Within r2SCAN, BaAg2VSeS3 [P1] is found to have a vibrational free energy (50 K) of 27 meV/atom, a vibrational free energy (100 K) of 21 meV/atom, a vibrational free energy (200 K) of -5 meV/atom, a vibrational free energy (298 K) of -42 meV/atom, a vibrational free energy (600 K) of -197 meV/atom and a vibrational free energy (1000 K) of -462 meV/atom.
Within r2SCAN+rVV10, BaLa2O2 [I4/mmm] is found to have a resistivity times mean free path along worst axis of 349 ×10⁻¹⁶ Ω m².
CsZnCdBO3Cl2 [R3] was studied in HSE06, where its calculated smallest direct gap equals 5.369 eV.
half-Heusler TiIrAs (external pressure of 2 GPa) was studied in HSE06, where its calculated smallest direct gap equals 1.741 eV.
Within r2SCAN, MgSc6Si2Se14 [P3] is found to have a net magnetic moment of 0.00 μB/atom.
Within r2SCAN, M'-YTaO4 ((100) plane strained biaxially by -2%) is found to have a lowest optical phonon at the zone centre (negative if imaginary) of 125.7 cm⁻¹, a mean electronic relative permittivity of 4.352 and a long-wavelength refractive index (mean over directions) of 2.086.
GaCuSO [R3m] was studied in LDA+U (remark: doubtful: the gap is so narrow that the bands may be crossed or inverted), where its calculated band gap equals 0.04 eV.
Within SCAN, CsSrH3 [Pm-3m] is found to have a density of 3.29 g/cm³.
MnCo [Cmme] was studied in r2SCAN, where its density equals 7.73 g/cm³.
Within r2SCAN, Li2CuBiS4 [I-42m] is found to have a density of 4.024 g/cm³, a mean distance to the nearest neighbour of 2.349 Å, a lattice constant a of 5.504 Å, a lattice constant c of 11.30 Å and a mean distance from the Bi site to its 4 nearest neighbours of 2.521 Å.
Pd4Ag [R-3m] was studied in PBEsol, where its lowest optical phonon at the zone centre (negative if imaginary) equals 51.75 cm⁻¹.
Within r2SCAN+rVV10, Bi2CuInO6 [P1] is found to have a largest atomic moment of 0.63 μB and a magnetisation of 0.00 T.
Within r2SCAN+rVV10, C10H14Cl2F5N3Ti [C2/c] is found to have an electron mass (along c) of 2.8 m_e.
A (110)-oriented surface of TiVMoCo [P4mm] (t_film = 10.6 Å) was studied in PBEsol, where its work function equals 4.46 eV.
La4SnSb [C2/c] was studied in r2SCAN, where its field gradient Vzz (Sn) equals 20.4 ×10²¹ V/m², its field gradient Vzz (Sb) equals 8.77 ×10²¹ V/m², its quadrupole coupling size (Sb) equals 115 MHz and its highest NQR line (Sb) equals 34.0 MHz.
Interstitial Ta in β-Li3TaO4 [C2/c] was studied in r2SCAN with HSE06 band edges, where its transition level above valence band (+1/0) equals 4.88 eV, its transition level below conduction band (+1/0) equals 1.33 eV, its transition level above valence band (-2/-3) equals 5.80 eV and its transition level below conduction band (-2/-3) equals 0.41 eV.
Within r2SCAN, LiPdO2 [P-1] is found to have a formation energy of -1.15 eV/atom.
Within r2SCAN+rVV10, FrAs4O6I [P6/mmm] is found to have an electrons per atom (filled shells, I 5p) of 5.5 and a band centre from the valence band top (filled shells, I 5p) of -1.39 eV.
Ge-site Si in a-Ge33.33O66.67 (at.%) was studied in HSE06 (remark: this method failed its lab check; a learned potential made the glass; only 3 of 6 sites gave a value; the carrier often lies away from the defect), where its standard deviation over sites of the transition level above valence band (-1/-2) equals 0.31 eV.
Within r2SCAN+rVV10, AuSn2Bi [R3m] is found to have a field gradient Vzz (Bi) of 30.6 ×10²¹ V/m², a field gradient's asymmetry (Bi) of 0.00, a quadrupole coupling size (Bi) of 312 MHz and a highest NQR line (Bi) of 52.1 MHz.
the BiYO3/LaLuO3 interface, (001) orientation, at the in-plane lattice constant of BiYO3 was studied in a dielectric-dependent hybrid + SOC, where its hole barrier from the first layer into the second equals 0.560 eV, its calculated first layer's gap equals 3.640 eV and its calculated second layer's gap equals 6.497 eV.
Zr5AlSb3 [P6_3/mcm] was studied in r2SCAN, where its nearest neighbours (Zr–Al) equals 2.77 Å, its nearest neighbours (Zr–Zr) equals 2.92 Å and its nearest neighbours (Zr–Sb) equals 2.97 Å.
PdAgAu6 [P4/mmm] was studied in r2SCAN (remark: metallic, and in good metals electrons carry most of the heat), where its bulk over shear modulus equals 5.75, its longitudinal sound speed equals 3.31 km/s, its transverse sound speed equals 1.25 km/s, its mean sound speed equals 1.41 km/s, its Debye temperature equals 163 K and its minimum lattice thermal conductivity equals 0.49 W/(m K).
Ti6NiSb2 [P-62m] was studied in r2SCAN, where its plasma frequency equals 1.86 eV, its rms Fermi velocity equals 1.88 ×10⁵ m/s, its resistivity times mean free path equals 30.2 ×10⁻¹⁶ Ω m², its lowest plasma frequency equals 0.96 eV, its highest plasma frequency equals 2.92 eV and its resistivity times mean free path along best axis equals 12.5 ×10⁻¹⁶ Ω m².